DFT results

Calculations on Zn(OH)2 (P212121) with r2SCAN+SOC yield a valence-band spin-splitting energy of 0.00 meV and a spin-splitting energy ΔE (CB) of 0.00 meV.
Calculations on the Cmc21 Ag2GeS3(100)/P42/mnm tin dioxide (110) heterojunction with r2SCAN+rVV10 with HSE06 band edges yield a VBO (Ag2GeS3 − SnO2) of 2.76 eV and a CBO (Ag2GeS3 − SnO2) of 1.53 eV.
Calculations on NaBO2 (R-3c) with HSE06, without spin-orbit coupling yield a computed energy gap of the photodiode's absorbing layer of 6.04 eV.
Calculations on KLiHfCl6 (P-31c) with r2SCAN+rVV10 yield a V_zz at the K nucleus of -0.72 ×10²¹ V/m², a K quadrupolar asymmetry parameter η_Q of 0.00, a magnitude of the K quadrupole coupling constant of 1.05 MHz, a highest nuclear quadrupole resonance frequency of potassium of 0.525 MHz, a V_zz at the Li nucleus of 0.00 ×10²¹ V/m² and a V_zz at the Hf nucleus of -1.04 ×10²¹ V/m².
Calculations on the CdZnTe2 (1 1 0) surface (Pmc21) (3.8 Å thin film) with HSE12 yield a computed bandgap of 3.0 eV.
Calculations on Pb2HgSnS4 (R-3m) with SCAN yield an electron band mass of 0.24 m_0.
With r2SCAN with HSE06's opening, we obtain for amorphous SiO2/largely crystalline HfO2 with an oxide layer whose cations are 75% Ta and 25% Mo (remark: a learned potential made the glass) a computed slab energy gap (E_c − E_v) of 3.434 eV.
Calculations on the NaMgF3 (0 1 0) surface (Pnma) (top layer NaF, then F, from the bulk band edges) with r²SCAN yield a surface electron affinity of 0.1 eV.
With r²SCAN, we obtain for MnAlSi2 (Cmc21) an E_form of 0.0 eV per atom.
With r2SCAN, harmonic, we obtain for Li3Mn3O8 (R-3m) a minimum optical phonon frequency at q = 0 (r2SCAN, imaginary given as negative) of 128 cm⁻¹, a r2SCAN wavenumber of the highest optical mode at Γ excluding the non-analytical term of 667 cm⁻¹, a minimum r2SCAN phonon frequency at cell-doubling zone-boundary points (negative if imaginary) of 70 cm⁻¹, a largest-magnitude imaginary frequency in the r2SCAN phonon spectrum (shown as negative, 0 if none) of 0 cm⁻¹, a max. phonon freq. (r2SCAN) of 687 cm⁻¹ and a mean vibrational frequency from the r²SCAN functional of 407 cm⁻¹.
Calculations on CrPd5P (P4/mmm) with r²SCAN yield a shear modulus G of 60.6 GPa, a Young's modulus of elasticity of 163 GPa, a Poisson's ratio ν of 0.34, a crystal density of 9.79 g/cm³, a bulk modulus (K) of 171 GPa and a universal anisotropy index (5G_V/G_R + K_V/K_R − 6) of 0.67.
With r²SCAN, we obtain for SrNi3Ga2 (P6/mmm) an interband ε_2 at 3 eV of 7.2 and an interband ε_2 at 5 eV of 6.0.
Calculations on LaCrO3 (R-3c) with SCAN+rVV10 (remark: not the ground state) yield a computed bandgap of 2.1 eV. As measured, LaCrO3 (orthorhombic, Pnma) has an optical gap of 3.4 eV (optical measurement).
Calculations on Y2NiSn4 (Amm2) with r²SCAN yield a shear modulus G of 35.3 GPa, a Young's modulus of elasticity of 91.2 GPa, a Poisson's ratio ν of 0.29, a crystal density of 7.06 g/cm³, a bulk modulus (K) of 72.7 GPa and a universal anisotropy index (5G_V/G_R + K_V/K_R − 6) of 0.41.
Calculations on YScS2Br2 (Pmm2) with r2SCAN+rVV10 yield a nearest-neighbour bond length d(Sc–S) of 2.59 angstrom, a nearest-neighbour bond length d(Y–S) of 2.66 angstrom, a nearest-neighbour bond length d(Sc–Br) of 2.67 angstrom and a nearest-neighbour bond length d(Y–Br) of 2.79 angstrom.
With r²SCAN, we obtain for MgIn4Sn (P-6m2) a density of states at the Fermi level with spin-orbit coupling of 0.45 per eV per atom.
With HISS, we obtain for zinc-blende SnGe an ω_max(Γ) of the simulation cell of 252.8 cm⁻¹.
With HSE06+SOC, we obtain for holes in Cu4Al (P213) a thermopower at 900 K for a doping level of 1e+18 cm⁻³ of 3 μV K⁻¹, a thermopower at 900 K for a doping level of 1e+19 cm⁻³ of 3 μV K⁻¹, a thermopower at 900 K for a doping level of 1e+20 cm⁻³ of 3 μV K⁻¹ and a thermopower at 900 K for a doping level of 1e+21 cm⁻³ of 4 μV K⁻¹.
With r2SCAN+rVV10, we obtain for the P4/mmm manganese aluminum (001)/P4/nmm actinium oxybromide (001) interface (remark: this method failed a lab check: work of separation) a W_sep of 0.44 J/m².
With r2SCAN+U, we obtain for BaCo(SO4)2 (P-1) (300 K) a 90% thermal conductivity accumulation frequency at 100 nm grain size of 264 cm⁻¹.
With r²SCAN, we obtain for La2MgRh4Sb3 (P-4m2) (remark: metallic, and in good metals electrons carry most of the heat) a Pugh's ratio B/G of 3.64, a longitudinal elastic wave velocity (v_l) of 4.38 km s⁻¹, a shear wave velocity of 1.97 km s⁻¹, a Debye velocity of 2.22 km s⁻¹, a Debye temperature (Θ_D) of 238 K and a minimum lattice thermal conductivity of 0.60 W/(m K).
With r²SCAN, we obtain for Li2CaIn (Fm-3m) an average Bader volume of Li of 4.1 Å^3, an average Bader volume of Ca of 17.1 Å^3 and an average Bader volume of In of 62.8 Å^3.
With r2SCAN+rVV10, we obtain for Fr3PtH5 (P4/mbm) an avg. Bader charge (Fr) of 0.79 e, an avg. Bader charge (Pt) of -0.22 e and an avg. Bader charge (H) of -0.43 e.
Calculations on Sr5GeBi2 (Pnma) with r2SCAN+rVV10 yield a hole effective mass along the a axis of 0.34 m_0, a m_h* (∥ c) of 1.6 m_0 and a hole mass along the b-axis of 3.9 m_0.
Calculations on RhTc2O8 (C2/m) with r2SCAN+rVV10 yield an energy above the convex hull of 58 meV/atom, a cohesive energy E_c of 5.12 eV per atom and a crystal density of 5.09 g/cm³.
With r²SCAN, we obtain for Ca8Au2In (C2/m) a V/N of 32 Å³/atom.
With r²SCAN, we obtain for Sc3AgC (I4/mcm) a real part of the dielectric function at 633 nm of 12 and an Im(ε) at 633 nm of 13.
Calculations on Sr3CoSb2O9 (C2/m) with r2SCAN+U yield a V/N of 13 Å³/atom.
Calculations on YCoNi (P-6m2) with r²SCAN yield a L* value of 81, an a* (CIELAB colour) of -1, a CIELAB b* (+ yellow, − blue) of -2 and a chroma in the CIE L*a*b* colour space of 2.
Calculations on NbRhIrGa (I-4m2) with r²SCAN yield a V_zz at the Nb nucleus of -2.46 ×10²¹ V/m², a Nb quadrupolar asymmetry parameter η_Q of 0.00, a magnitude of the Nb quadrupole coupling constant of 19.0 MHz, a highest nuclear quadrupole resonance frequency of niobium of 3.17 MHz and a Rh quadrupolar asymmetry parameter η_Q of 0.00.
Calculations on W2SnMoS8 (P3m1) with rev-vdW-DF2 yield a density of states N(E) averaged over approximately E_F ± 0.4 eV of 0.077 states/eV per atom.
With r²SCAN, we obtain for YTi2In4 (I4/mmm) a magnetization M of 0.0 Bohr magnetons per atom.